| Crystal | Space group | System | Functional | Remark | Result |
|---|---|---|---|---|---|
| Pt-Al compound Pt₃Al | Pm-3m | +1.6% equibiaxial strain in (110), other strain components zero | HISS+SOC | - | density of electronic states g(E) within roughly 0.2 eV on either side of the Fermi level 0.485 states/eV per atom; mean Fermi velocity ⟨vF⟩ 4.236 10⁵ m/s; strain energy per atom 12.79 meV atom⁻¹; average in-plane stress (tensile positive) 8.611 GPa |
| Na₂Cd₂F₇ (sodium cadmium fluoride) | Cmmm | - | r2SCAN meta-GGA | - | calculated band gap in the semiconducting spin channel 5.14 eV |
| Mo3S2Se2Te2 | P3m1 | - | vdW-DF-cx | doubtful: it includes the strain energy of another functional's geometry | formation enthalpy -0.4 eV/atom |
| C₂₀H₁₀F₁₀ | P-1 | - | r²SCAN+rVV10 | - | energy offset between the first and second valence bands 0.86 eV |
| Hf4TiS6Se4 | P3m1 | +0.5% uniaxial strain along [1-100] | r²SCAN+D3(BJ) | - | minimum optical phonon frequency ω_min at the Γ point (imaginary modes negative) 12.91 cm^-1 |
| aluminium selenide (Al₂Se₃) | Imm2 | 300 K | r²SCAN+rVV10 | - | median group velocity of heat-carrying phonons along the direction of lowest thermal conductivity 1.5 km/s; median phonon scattering time for heat-carrying modes in the direction of poorest heat conduction 27 ps |
| Tl2Ca2O5 | C2/m | - | r2SCAN meta-GGA | - | cell volume per atom 14 Å³/atom |
| Mn-Pt-Sn compound MnPt₅Sn | P4/mmm | - | r2SCAN meta-GGA | - | zz component of the Mn electric-field-gradient tensor in its principal axis system -0.50 ×10²¹ V/m²; quadrupole asymmetry parameter for manganese 0.00; absolute value of eQV_zz/h at the manganese nucleus 4.00 MHz; highest Mn NQR frequency 1.20 MHz; zz component of the Sn electric-field-gradient tensor in its principal axis system -8.17 ×10²¹ V/m²; quadrupole asymmetry parameter for tin 0.00 |